DFT results

## ZnSe (110)/KHoS2 (10-14) interface
r²SCAN+rVV10 with HSE06 band edges results
remark: 4f levels left out
valence-band offset (ZnSe minus KHoS2): 0.470 eV
conduction-band offset (ZnSe minus KHoS2): -0.368 eV

## Ba4 Co1 O12 Os2 (space group R-3m)
r²SCAN+U results
ΔHf: -2.21 eV per atom

## C22H26CdN8O6 (space group P-1)
r²SCAN+rVV10 results
Cd-site Vzz: 12.9 ×10²¹ V/m²
asymmetry parameter η of the Cd EFG tensor: 0.93

## Cr2 Hf1 K3 Se6 (space group C2/m)
r²SCAN+rVV10 results
magnitude of the spin contribution to the chromium magnetic moment in the presence of SOC: 3.32 μB
net spin magnetic moment including spin–orbit interaction: 7.00 μB per formula unit

## monoclinic boron trisulfide (space group P21/c)
HSEsol results
ΔHf: -0.45 eV per atom
experiment: formation enthalpy -60.3 kcal/mol (298.15 K, crystalline)

## Ce2 N2 Pu1 Se2 (space group C2/m)
HSE results
calculated Eg: 1.49 eV

## NH4Cl·NH3 (space group Pca21)
r²SCAN results
band gap Eg neglecting spin-orbit coupling (r2SCAN): 5.37 eV

## Bi1 In3 Se1 (space group P21/m)
r²SCAN+rVV10 results
In 5s projected DOS at the Fermi level (states/eV per In atom): 0.006
In 5p projected DOS at the Fermi level (states/eV per In atom): 0.005
Bi 6s projected DOS at the Fermi level (states/eV per Bi atom): 0.001
Bi 6p projected DOS at the Fermi level (states/eV per Bi atom): 0.021
Se 4p projected DOS at the Fermi level (states/eV per Se atom): 0.006

## glassy GeSiS (atomic ratio Ge:Si:S = 28:39:33)
r²SCAN+rVV10 results
remark: a learned potential made the glass
density: 3.089 g/cc
Young's modulus: 64.318 GPa
average number of nearest neighbors per atom: 3.313
mean bond length: 2.325 Å
formation energy relative to the pure elements: -0.143 eV per atom

## Ca5 Ga2 Sb6 (space group Pbam), free holes
r²SCAN + SOC results
remark: The undoped crystal's own electrons and holes change the coefficient by 10 μV/K or more up to 10¹⁹ per cm³ at 300 K, up to 10²⁰ at 600 K and up to 10²⁰ at 900 K, and the second set's often at heavier doping and lower temperature too. Those values, of which some even have their sign reversed, hang on the gap, and on giving electrons and holes the same relaxation time. r2SCAN usually makes a gap too narrow. HSE06 gives these bands a gap of 0.30 eV
300 K Seebeck coefficient when doped to 1e+18 carriers per cubic centimeter: 2 μV/K
300 K Seebeck coefficient when doped to 1e+19 carriers per cubic centimeter: 212 μV/K
300 K Seebeck coefficient when doped to 1e+20 carriers per cubic centimeter: 130 μV/K
300 K Seebeck coefficient when doped to 1e+21 carriers per cubic centimeter: 7 μV/K

## F5 O2 Sc3 (space group Pnma)
r²SCAN shifted to the HSE06 gap results
zero-frequency electronic refractive index: 1.76
high-frequency dielectric constant ε∞: 3.11
index of refraction at 589 nm: 1.79
static electronic birefringence: 0.050
birefringence value (Δn) at λ = 589 nm: 0.055
Abbe number: 53

## Cl12 Sc7 (space group R-3)
r²SCAN with the gap of HSE06, with independent particles results
thin-film extinction coefficient (k) at λ = 248 nm: 0.29
thin-film refractive index (n) at λ = 248 nm: 1.73